Calculated properties

According to revTPSS, MoTi<sub>2</sub>Ge<sub>2</sub>Si<sub>4</sub> (C222) has a unit cell volume (Z = 2) of 251.1 Å³ and a volume per atom of 13.95 Å³.